Calculated properties

r2SCAN meta-GGA run on orthorhombic Ni5Ge in #67 finished: cell volume V = 261.1 Å³, number of formula units Z = 4, volume per atom = 10.88 Å³
AM05 run on tetragonal Ir3Hf2Mg in #123 finished: unit cell volume = 97.81 Å³, number of atoms in the cell = 6
r2SCAN meta-GGA run on TaRu2 in P6422 finished: unit cell volume = 137.5 Å³, number of formula units Z = 3
SevenNet-l3i5 (machine-learned potential) run on Hg5SSe2Te2 in R3m finished: volume of the unit cell (hexagonal axes, 30 atoms) = 975.7 Å³
DFT (PBEsol) run on orthorhombic Li2SbNbO6 in #38 finished: volume of the unit cell = 283.9 Å³, number of formula units Z = 2
r2SCAN+rVV10 run on orthorhombic Rb6Si10O23 in #38 finished: unit cell volume = 1200 Å³, number of atoms in the cell = 78
HSE06 hybrid DFT run on InGa3Al6As6Sb4 in C2 finished: cell volume V (40 atoms) = 1035 Å³
r2SCAN meta-GGA run on monoclinic ordered ZnS0.6Se0.4 in #8 finished: unit cell volume = 415.6 Å³, number of atoms in the cell = 20, volume per atom = 20.78 Å³
DFT (PBE) run on rhombohedral Al2Mn3V in #167 finished: unit cell volume (hexagonal axes, 36 atoms) = 461.2 Å³
PBE+U run on tetragonal MnLiF4 in #141 (remark: not the ground state) finished: volume of the unit cell = 283.5 Å³, number of atoms in the cell = 24, volume per atom = 11.81 Å³
r2SCAN meta-GGA run on tetragonal Ir3Pd3Ta2Mg4 in #123 finished: unit cell volume (12 atoms) = 185.9 Å³, volume per atom = 15.49 Å³
r2SCAN+U run on tetragonal Mn3Cs8F16 in #123 finished: unit cell volume = 571.9 Å³, number of formula units Z = 1, volume per atom = 21.18 Å³
DFT (PBEsol) run on BeAl2Te3Se in P1 finished: unit cell volume = 186.1 Å³, number of formula units Z = 1
DFT (PBEsol) run on Ti3Al3C5 in P63/mmc finished: unit cell volume (22 atoms) = 231.1 Å³
r2SCAN meta-GGA run on tetragonal ThLiAsO in #129 finished: volume of the unit cell (8 atoms) = 141.3 Å³, volume per atom = 17.66 Å³
DFT (PBEsol) run on orthorhombic PbRb2O3 in #36 finished: volume of the conventional unit cell (Z = 4) = 483.9 Å³
DFT (PBEsol) run on ZnCdTe2 in P-4m2 finished: volume of the unit cell = 123.9 Å³, number of formula units Z = 1, volume per atom = 30.97 Å³
DFT (PBEsol) run on monoclinic Zn6NbZrY4 in #12 finished: unit cell volume = 474.9 Å³, number of formula units Z = 2
r2SCAN meta-GGA run on trigonal IrRu2O6 in #150 finished: unit-cell volume (27 atoms) = 281.1 Å³
r2SCAN meta-GGA run on monoclinic Cu3Cr3Nb4 in #8 finished: unit cell volume (Z = 16) = 2336 Å³
r2SCAN meta-GGA run on KCa2In in Fm-3m finished: volume of the unit cell = 535.2 Å³, number of formula units Z = 4
CHGNet 0.3.0 (machine-learned potential) run on MoO3 in Pm-3m finished: volume of the unit cell = 56.95 Å³, number of atoms in the cell = 4, volume per atom = 14.24 Å³
r2SCAN meta-GGA run on AlB2-type Al2Th finished: volume of the conventional unit cell = 70.35 Å³, number of formula units Z = 1
DFT-LDA run on tetragonal Zn3Co in #139 finished: cell volume (8 atoms) = 94.68 Å³